Calculated properties

HSE predicts that HLi3O5Te (space group P-1, triclinic) has a calculated band gap of 4.66 eV.